Simulation summary

MACE-MPA-0 (machine-learned potential) predicts that Zr3SiSe in Cmcm has a unit cell volume (20 atoms) of 410.0 Å³ and a volume per atom of 20.50 Å³.
DFT (PBEsol) predicts that trigonal Sc3Zn2Ge in P-3m1 has a unit-cell volume of 107.1 Å³ and a number of formula units Z of 1.
PET-MAD-S 1.6 (machine-learned potential) predicts that GaN in P-6m2 has a unit cell volume of 19.66 Å³, a number of atoms in the cell of 2 and a volume per atom of 9.828 Å³.
r2SCAN meta-GGA predicts that orthorhombic Nb4Pt in Fmmm has a cell volume V (20 atoms) of 347.7 Å³.
MACE-MPA-0 (machine-learned potential) predicts that CoCl2 in I-42d (remark: not the ground state) has a unit cell volume of 344.2 Å³ and a number of atoms in the cell of 12.
PET-MAD-S 1.6+D3(BJ) (machine-learned potential) predicts that orthorhombic SiBr3At in Pmn21 has a volume of the conventional unit cell (10 atoms) of 366.9 Å³.
r2SCAN meta-GGA gives tetragonal CeCu2NpO2Se2 in P4mm a volume of the conventional unit cell of 139.6 Å³ and a number of formula units Z of 1.
r2SCAN+U gives Ruddlesden-Popper K3Mn2F7 a conventional cell volume (Z = 2) of 377.5 Å³.
r2SCAN meta-GGA gives orthorhombic SrCeSc2O6 in Pmc21 a cell volume V of 259.0 Å³, a number of atoms in the cell of 20 and a volume per atom of 12.95 Å³.
BKS (force field) predicts that stishovite (SiO2) in P42/mnm has a cell volume V of 45.75 Å³ and a number of atoms in the cell of 6.
SevenNet-0 (machine-learned potential) predicts that Sc2AlN3 in P-3m1 has a cell volume of 125.2 Å³ and a number of formula units Z of 2.
rev-vdW-DF2 gives orthorhombic Al2BN3 in Amm2 a cell volume (Z = 4) of 263.7 Å³ and a volume per atom of 10.99 Å³.
MACE-MPA-0 (machine-learned potential) gives orthorhombic lithium selenate in Cmcm a unit cell volume (28 atoms) of 321.4 Å³ and a volume per atom of 11.48 Å³.
DFT-LDA predicts that HfAg2 in P4/nmm has a volume of the conventional unit cell (Z = 2) of 105.3 Å³.
optB88-vdW gives hexagonal zirconium mononitride in P63/mmc a conventional cell volume (4 atoms) of 48.93 Å³.
r2SCAN meta-GGA gives triclinic In3Al8BP12 in P1 a unit cell volume of 498.5 Å³, a number of formula units Z of 1 and a volume per atom of 20.77 Å³.
DFT-LDA gives trigonal SrMg2N2 in P-3m1 a unit cell volume of 68.75 Å³, a number of formula units Z of 1 and a volume per atom of 13.75 Å³.
DFT (PBEsol) predicts that Ba2PtCuSb2 in P-6m2 has a unit cell volume of 171.3 Å³, a number of formula units Z of 1 and a volume per atom of 28.54 Å³.
r2SCAN+rVV10 predicts that trigonal Ba2La6O11 in P-3m1 has a unit cell volume of 327.9 Å³, a number of formula units Z of 1 and a volume per atom of 17.26 Å³.
DFT (PBEsol) predicts that cubic NaBaSnNbO6 in F-43m has a volume of the unit cell (Z = 4) of 526.4 Å³.
r2SCAN meta-GGA predicts that cubic LiMg in Fd-3m has a volume of the conventional unit cell (Z = 8) of 338.2 Å³ and a volume per atom of 21.14 Å³.
DFT-LDA predicts that hexagonal carbon diselenide in P63/mmc (remark: doubtful: it relaxed to a cell whose proportions differ from the given one's by over 8%) has a unit cell volume (6 atoms) of 95.49 Å³ and a volume per atom of 15.91 Å³.
DFT (PBE) predicts that rosiaite-type lead metaantimonate has a unit-cell volume (9 atoms) of 137.3 Å³.
HSE06 hybrid DFT predicts that MgCdZn2O4 in Cmmm has a volume of the conventional unit cell of 168.7 Å³ and a number of formula units Z of 2.
r2SCAN+D3(BJ) gives monoclinic In2Ga4TeS3Se2 in Cm a cell volume (24 atoms) of 616.1 Å³ and a volume per atom of 25.67 Å³.
r2SCAN meta-GGA gives tetragonal TaV3P2 in I4mm a unit-cell volume (Z = 2) of 160.6 Å³.
SCAN gives cubic ruthenium metal in Fm-3m a volume of the conventional unit cell (4 atoms) of 53.77 Å³ and a volume per atom of 13.44 Å³.
DFT (PBE) predicts that Cs3NiCl5 in I4/mcm has a volume of the unit cell of 1346 Å³ and a number of formula units Z of 4.
DFT-LDA gives Ca2ZnO3 in Immm a unit cell volume of 146.2 Å³ and a number of formula units Z of 2.
r2SCAN+rVV10 predicts that millerite (nickel monosulfide) has a unit-cell volume (hexagonal axes, 18 atoms) of 245.5 Å³ and a volume per atom of 13.64 Å³.
r2SCAN meta-GGA gives CoAl5 in P2/m a cell volume (6 atoms) of 85.51 Å³.
r2SCAN+D4 gives rhombohedral arsenic(III) telluride a conventional cell volume (hexagonal axes, 15 atoms) of 424.3 Å³.